Compound, Space group, Case, Functional, Remark, Result
hexagonal Sc-V-Fe compound Sc2VFe3, "P63/mmc, #194", -, DFT (r2SCAN), -, Sc 3d PDOS at EF (states/eV/Sc atom) 0.55; V 3d PDOS at EF (states/eV/V atom) 0.94; Fe 3d PDOS at EF (states/eV/Fe atom) 0.49
Sc3TeSe2, Immm, -, DFT (r2SCAN), "metallic, and in good metals electrons carry most of the heat", bulk/shear modulus ratio 1.99; longitudinal elastic wave velocity (vl) 5.00 km s⁻¹; transverse sound velocity 2.74 km s⁻¹; vm 3.06 km s⁻¹; Debye temperature θD 324 K; minimal lattice thermal conductivity (k_min) 0.74 W m⁻¹ K⁻¹
MgGeN2(120) on top of CaMoO4(101), -, -, r2SCAN+rVV10, -, work of separation per unit area 1.16 J/m^2; closest atomic contact across the interface 1.87 Å; interface dipole potential 1.68 eV
hexagonal nickel indium molybdenum telluride (Ni8In4MoTe8), "P63/mmc, #194", (0001) face, r2SCAN+rVV10, -, E_vac − EF 4.21 eV
tetragonal ordered TaW0.5Mo0.5, "P4/mmm, #123", -, MACE-MPA-0 (machine-learned potential), -, volume 17.0 Å³ per atom
hexagonal Y-Ni-Ag-In compound Y3NiAg2In3, "P-62m, #189", -, DFT (r2SCAN), -, volume 22.1 Å³ per atom
Sc3IrO, R-3c, -, DFT (r2SCAN), -, DOS at the Fermi level 0.90 per eV per atom
hexagonal nickel dioxide, "P63/mmc, #194", -, r2SCAN+U+rVV10 shifted to the HSE06 gap, -, RI (long-wavelength limit) 2.81; optical permittivity ε_opt 7.91; index of refraction n for 589 nm light 3.16; birefringence in the long-wavelength limit 0.681; birefringence value (Δn) at λ = 589 nm 0.871; Abbe coefficient 6.0
CaNiIn2, Cmcm, "(130) surface, no spin", r2SCAN+rVV10, -, E_vac − EF 3.73 eV
RbAg2Br6, C2/m, -, r2SCAN+rVV10, -, interband imaginary permittivity ε″ at 3 eV 0.54; interband imaginary permittivity ε″ at 5 eV 1.2
monoclinic MgTcO4F, "C2/c, #15", -, r2SCAN+rVV10, -, volume 14.2 Å³ per atom
tetragonal Zr-Pd-Ag compound ZrPdAg, "I4mm, #107", -, DFT (r2SCAN), -, stiffness coefficient c11 181 GPa; stiffness coefficient c12 143 GPa; stiffness coefficient c13 101 GPa; stiffness coefficient c33 234 GPa; stiffness coefficient c44 58.3 GPa; stiffness coefficient c66 96.0 GPa
monoclinic sodium lithium plutonium sulfide (Na3LiPu2S6), "C2/m, #12", -, r2SCAN shifted to the HSE06 gap, -, calculated blueshift of the absorption onset from the bandgap 0.25 eV; direct-transition absorption onset at α = 10 × 10⁴ cm⁻¹ 2.10 eV; direct absorption coefficient at 589 nm 10 per μm; ideal solar cell efficiency for a 0.5 μm thick absorber with direct absorption only 22.6 %
Pd2Ge(10-11) on top of ScAuSn(110), -, -, r2SCAN+rVV10, -, closest atomic contact across the interface 2.60 Å; interface dipole potential 0.22 eV
monoclinic cesium barium neptunium iodide (CsBa2NpI8), "P2/m, #10", -, r2SCAN+U, -, principal component of the electric field gradient at the cesium site 4.32 ×10²¹ V/m²; EFG asymmetry parameter η at the Cs site 0.64; abs(CQ) for Cs 0.359 MHz; maximum cesium nuclear quadrupole resonance (NQR) frequency 0.074 MHz; principal component of the electric field gradient at the barium site 4.51 ×10²¹ V/m²; EFG asymmetry parameter η at the Ba site 0.51
orthorhombic AIS, -, "In-on-S antisite, position 4a, x/a = 0.09, y/b = 0.13, z/c = 0.38", r2SCAN with HSE06 band edges, further charges may be stable, zero-phonon line for hole capture in charge state +2 0.86 eV; reorganisation energy λ for hole capture by a centre of charge +2 0.24 eV; mean energy of the phonons coupled to hole capture by a centre of charge +2 21 meV; classical activation barrier to radiationless hole capture at a centre of charge +2 0.40 eV; emission maximum assuming radiative hole capture by a center of charge +2 0.62 eV; full width at half maximum of the emission band at room temperature for hole capture at charge +2 0.27 eV
chalcopyrite cadmium silicon phosphide, -, "Co substitutional on Cd, growth conditions most conducive to defect formation", r2SCAN with HSE06 band edges, -, formation energy E_f of the defect with charge +3 for a Fermi level at the top of the valence band 2.20 eV; formation energy E_f of the defect with charge 0 for a Fermi level at the top of the valence band 1.24 eV; formation energy E_f of the defect with charge -1 for a Fermi level at the top of the valence band 2.57 eV; formation energy E_f of the defect with charge -2 for a Fermi level at the top of the valence band 5.10 eV
triclinic CuC4N10H10Cl2, "P-1, #2", -, r2SCAN+rVV10, -, Cu 3d orbital occupancy per atom 9.3; mean energy of the filled copper 3d states measured from the valence band edge -2.20 eV; C 2p orbital occupancy per atom 2.6; mean energy of the filled carbon 2p states measured from the valence band edge -5.86 eV; N 2p orbital occupancy per atom 3.4; mean energy of the filled nitrogen 2p states measured from the valence band edge -5.38 eV
Ba2TaMoO6, Fm-3m, -, r2SCAN+U, -, calculated lowest direct bandgap 2.38 eV
CdI2-type silicon disulfide, -, uniaxially strained by -1% along [11-20], r2SCAN+D3(BJ), -, lowest zone-centre optic mode frequency (negative when imaginary) 240.8 cm⁻¹
Er2Pd2In, P4/mbm, -, DFT (r2SCAN), -, interband imaginary permittivity ε″ at 3 eV 10; interband imaginary permittivity ε″ at 5 eV 6.2
tetragonal YLuO2H2, "P-4m2, #115", -, MACE-MPA-0 (machine-learned potential), -, lowest zone-centre optic mode frequency (negative when imaginary) 81.74 cm⁻¹
rhombohedral YOF, R-3m, F vacancy, DD-RSH-CAM, further charges may be stable, zero-phonon line for hole capture in charge state 0 6.50 eV; reorganisation energy λ for hole capture by a centre of charge 0 1.73 eV; mean energy of the phonons coupled to hole capture by a centre of charge 0 44 meV; lower bound on the Huang–Rhys factor S for hole capture in charge state 0 39.1; classical activation barrier to radiationless hole capture at a centre of charge 0 3.29 eV; emission maximum assuming radiative hole capture by a center of charge 0 4.77 eV
rhombohedral La-Pt-Sn compound La3Pt8Sn, "R3m, #160", -, DFT (r2SCAN), -, reflectance at 450 nm 53 %; reflectance at 550 nm 54 %; reflectance at 633 nm 54 %; reflectance at 650 nm 54 %